DFT results

formula & symmetry & functional & result \\
\hline
beta-hafnium nitride iodide & - & PBE+D3(BJ) & cell volume V (hexagonal axes, Z = 6) 364.7 Å³ \\
rhombohedral Lu$_2$CCl$_2$ & #166 & rev-vdW-DF2 & cell volume V (hexagonal axes, Z = 3) 301.5 Å³; volume per atom 20.10 Å³ \\
hexagonal CaPt$_5$ & #191 & r2SCAN+rVV10 & cell volume V 107.6 Å³; number of atoms in the cell 6 \\
monoclinic C$_{12}$H$_{14}$Br$_2$CdN$_2$ & #14 & r2SCAN+rVV10 & cell volume V 664.6 Å³; number of atoms in the cell 62 \\
TiGe & P63/mmc & PET-MAD-S 1.6 (machine-learned potential) & cell volume V 86.98 Å³; number of formula units Z 2; volume per atom 21.75 Å³ \\
hexagonal UW$_3$B$_6$ & #187 & DFT (r2SCAN) & cell volume V (Z = 1) 103.3 Å³; volume per atom 10.33 Å³ \\
orthorhombic bismuth tungstate (Bi$_2$WO$_6$) & #29 & DFT (r2SCAN) & cell volume V (36 atoms) 499.7 Å³ \\
As2TeSe2 & P21/c & DFT (r2SCAN) & cell volume V 592.0 Å³; number of formula units Z 4 \\
rhombohedral InHf$_3$S$_6$ & #148 & r2SCAN+rVV10 & cell volume V (hexagonal axes) 773.1 Å³; number of formula units Z 3 \\
tetragonal BaSrHfS$_4$ & #107 & hybrid DFT (HSE06) & cell volume V 371.0 Å³; number of formula units Z 2 \\
cubic BaSrRhTaO$_6$ & #216 & DFT (r2SCAN) & cell volume V (40 atoms) 517.6 Å³; volume per atom 12.94 Å³ \\
SrPbZrTiO6 & Pmm2 & PET-MAD-S 1.6 (machine-learned potential) & cell volume V (10 atoms) 134.9 Å³ \\
cubic Na$_2$CdSi & #216 & DFT (PBE) & cell volume V 338.2 Å³; number of atoms in the cell 16 \\
clinocervantite (antimony tetroxide) & - & MACE-MPA-0 (machine-learned potential) & cell volume V (24 atoms) 332.1 Å³ \\
antifluorite Li2Te & Fm-3m & PET-OMAD-S (machine-learned potential) & cell volume V 268.0 Å³; number of formula units Z 4; volume per atom 22.33 Å³ \\
monoclinic SnPt$_2$O$_6$ & #12 & SevenNet-l3i5+D3(BJ) (machine-learned potential) & cell volume V 228.6 Å³; number of atoms in the cell 18 \\
monoclinic KTiVCl$_6$ & #15 & r2SCAN+U+rVV10 & cell volume V (36 atoms) 956.5 Å³ \\
monoclinic AgCu$_2$AsSO$_3$ & #8 & DFT (r2SCAN) & cell volume V 226.4 Å³; number of formula units Z 2 \\
orthorhombic HfZrB$_4$ & #71 & hybrid DFT (HSE06) & cell volume V 120.1 Å³; number of atoms in the cell 12 \\
tetragonal TaCu$_2$ & #139 & MS2 & cell volume V (6 atoms) 80.04 Å³; volume per atom 13.34 Å³ \\
tetragonal Mo$_3$Cr$_5$ & #123 & DFT (PBEsol) & cell volume V 102.3 Å³; number of formula units Z 1 \\
cubic RbBaP & #216 & DFT (LDA) & cell volume V 436.3 Å³; number of formula units Z 4; volume per atom 36.36 Å³ \\
V2W10N13 & I4/mmm & DFT (r2SCAN) & cell volume V (50 atoms) 549.0 Å³; volume per atom 10.98 Å³ \\
monoclinic LuYI$_3$Cl$_3$ & #5 & r2SCAN+rVV10 & cell volume V 1529 Å³; number of atoms in the cell 32 \\